First-principles data

r2SCAN predicts that the BaAuSi(101̄2) surface (P6₃/mmc, #194) has a surface energy γ of 0.63 J/m^2.
HSE06 + SOC gives holes in calcium dioxide (CaO₂) (C2/c, #15) a peak τ-scaled power factor σS²/τ at 300 K of 25 ×10¹⁰ W/(m K² s), a peak τ-scaled power factor σS²/τ at 600 K of 42 ×10¹⁰ W/(m K² s) and a peak τ-scaled power factor σS²/τ at 900 K of 48 ×10¹⁰ W/(m K² s).
r²SCAN + SOC predicts that holes in zinc dichloride (ZnCl₂) (P4₂/nmc, #137) has a peak τ-scaled power factor σS²/τ at 300 K of 14 ×10¹⁰ W/(m K² s), a peak τ-scaled power factor σS²/τ at 600 K of 35 ×10¹⁰ W/(m K² s) and a peak τ-scaled power factor σS²/τ at 900 K of 51 ×10¹⁰ W/(m K² s).
r2SCAN gives MgIr₄ (I4/m, #87) a bare conduction-electron plasma energy Ep of 3.29 eV, a lowest principal unscreened plasma frequency of 2.99 eV, a plasmonic figure of merit −ε′/ε″ at 633 nm of 0.04, an αs (opaque sample) of 31 %, a visible light transmittance of a 10 nm film of 8 % and an energy width ΔE of the hyperbolic window of 0.00 eV.